Calculated properties

HfSnSe$_{2}$Te$_{2}$ (C2/m) by HSE06+D3(BJ) => volume of the unit cell 315.4 Å³, number of formula units Z 2, volume per atom 26.28 Å³
PdPtSe$_{4}$ (P2$_{1}$/c) by MACE-MPA-0 (machine-learned potential) => volume of the unit cell 241.7 Å³, number of formula units Z 2, volume per atom 20.14 Å³
chalcopyrite AgInS2 (I-42d) by r2SCAN+rVV10 => volume of the unit cell (Z = 4) 387.8 Å³
Hf$_{2}$GaSb$_{3}$ (P-4m2) by r2SCAN meta-GGA => volume of the unit cell 132.7 Å³, number of atoms in the cell 6
Lu2TaIr5Si2 (P4/mbm) by DFT (PBE) => volume of the unit cell (Z = 2) 327.0 Å³
CdSn2ZnO4 (P4mm) by PBE+D3(BJ) => volume of the unit cell 258.9 Å³, number of formula units Z 2, volume per atom 16.18 Å³
NaAgO (I4/mmm) by DFT (PBE) => volume of the unit cell (Z = 8) 428.6 Å³, volume per atom 17.86 Å³
HgBeZn2S2Se2 (P2) by DFT (PBEsol) => volume of the unit cell (Z = 1) 165.4 Å³, volume per atom 20.67 Å³
quartz (SiO$_{2}$) (P3$_{2}$21) by DFT (PBEsol) => volume of the unit cell (Z = 3) 116.1 Å³
CrB-type HfAl by r2SCAN meta-GGA => volume of the unit cell 149.6 Å³, number of atoms in the cell 8
CsSb(CO$_{3}$)F$_{2}$ (P2$_{1}$) by r2SCAN meta-GGA => volume of the unit cell (Z = 2) 302.2 Å³, volume per atom 18.89 Å³
Zn$_{2}$TeO$_{5}$ (C2/c) by HSE06 hybrid DFT => volume of the unit cell 359.0 Å³, number of atoms in the cell 32, volume per atom 11.22 Å³
ordered Mg$_{1.5}$Zn$_{2.5}$Ga (C2/c) by r2SCAN meta-GGA => volume of the unit cell (40 atoms) 688.4 Å³
Na$_{2}$MgSnSe$_{4}$ (I-4) by r2SCAN meta-GGA => volume of the unit cell 471.0 Å³, number of atoms in the cell 16
Ca$_{2}$LaIr (Pnma) by r2SCAN meta-GGA => volume of the unit cell 492.2 Å³, number of formula units Z 4, volume per atom 30.76 Å³
body-centered cubic Pd by EAM (force field) => volume of the unit cell (2 atoms) 30.34 Å³
TiPdNiAu (I-4m2) by r2SCAN meta-GGA => volume of the unit cell (8 atoms) 114.9 Å³
Pb5S2SeTe2 (R-3m) by PET-MAD-S 1.6 (machine-learned potential) => volume of the unit cell (hexagonal axes) 916.1 Å³, number of formula units Z 3
cubic perovskite YAlO$_{3}$ by DFT (PBE) => volume of the unit cell 51.12 Å³, number of atoms in the cell 5
Th3SeS2 (I4/mmm) by r2SCAN meta-GGA => volume of the unit cell (12 atoms) 292.7 Å³
Sc$_{2}$Ge$_{2}$Se$_{5}$ (P-3m1) by DFT-LDA => volume of the unit cell (Z = 1) 197.7 Å³, volume per atom 21.97 Å³
TaNbSi$_{2}$C$_{4}$ (P3m1) by revTPSS => volume of the unit cell 98.09 Å³, number of atoms in the cell 8, volume per atom 12.26 Å³
LiCaAs (P4/nmm) by DFT (PBEsol) => volume of the unit cell (Z = 2) 164.4 Å³
In4TeSeS2 (P3m1) by PBE+D3(BJ) => volume of the unit cell (8 atoms) 234.3 Å³